Calculated properties

Q: What does HSE06 hybrid DFT give for CuGeNO (Pmc21)?
A: The theoretical band-gap energy is 2.40 eV.

Task: estimate the r2SCAN+rVV10 result for a randomly substituted solid solution of LaTe1−xBix (x = 0.5) (Fm-3m).
Answer: formation energy from the elements -1.59 eV atom⁻¹

Q: What does r2SCAN+rVV10 give for RhSiTe3 (R-3)?
A: The vibrational free energy F_vib at T = 50 K is 31 meV/atom, the vibrational free energy F_vib at T = 100 K is 27 meV/atom, the vibrational free energy F_vib at T = 200 K is 6 meV/atom, the vibrational free energy F_vib at T = 298 K is -26 meV/atom, the vibrational free energy F_vib at T = 600 K is -165 meV/atom and the vibrational free energy F_vib at T = 1000 K is -409 meV/atom.

Q: What does PET-OMAD-S (machine-learned potential) give for a neutral Pd-on-Bi antisite (5-fold site) in Sr2Pd4GeBi3 (P-4m2) (30-atom cell, from the pure elements)?
A: The E_f is 1.41 eV.

Task: estimate the HSE06 hybrid DFT result for the Nb–vacancy complex (Nb_{Ti}–V_{Ti}) in anatase TiO2 (I41/amd).
Answer: total magnetic moment in charge state -3 0 Bohr magnetons

Q: What does HSE06 hybrid DFT give for the (100) surface of BaZrSiO5 (C2/c) (ending in O over O and BaZrSiO, from the bulk band edges)?
A: The surface electron affinity is 1.28 eV.

Task: estimate the r2SCAN meta-GGA result for In2Au15Y2 (R-3m).
Answer: ω_p 4.34 eV, √⟨v_F²⟩ 6.64 ×10⁵ m/s, ρ_0 × λ 18.3 ×10⁻¹⁶ Ω m², plasma frequency along the direction where it is lowest 4.14 eV, largest principal plasma frequency 4.44 eV and figure of merit ρλ along the optimal transport axis 17.4 ×10⁻¹⁶ Ω m²

Task: estimate the r2SCAN+rVV10 result for InAgSeS (Cc) (at 300 K).
Answer: lattice component of thermal conductivity (κ_l) 0.48 W/mK, κ_L (isotopically pure) 0.49 W/mK, lattice thermal conductivity at a grain size of 100 nm 0.44 W/mK, lattice thermal diffusivity α_L 0.32 mm²/s, heat capacity at constant volume (C_v) 1.52 MJ/(m³ K) and heat-capacity-weighted mean anharmonic linewidth relative to frequency (%) 5.7

Q: What does r2SCAN+rVV10 with HSE06 band edges give for R-3m Ca2AsI(10-14) on Pm-3m RbAu(110)?
A: The valence band offset ΔE_v (positive if lower in RbAu) is -0.63 eV and the conduction band offset ΔE_c (positive if lower in RbAu) is 1.30 eV.

Q: What does OFR2 give for Rh6Hf2C (Fm-3m)?
A: The theoretical band-gap energy is 0.00 eV.

Task: estimate the HSE06 hybrid DFT result for interstitial Sb in Sb2S3 (C2/m).
Answer: ε(3+/+) − E_v 0.94 eV and E_c − ε(3+/+) 0.67 eV

Q: What does r2SCAN+U give for Rb2NiPt2O6 (C2/m)?
A: The hull distance is 0.0 meV/atom, the volumetric mass density is 7.41 g/cm3 and the E_form (SOC) is -1.209 eV atom⁻¹.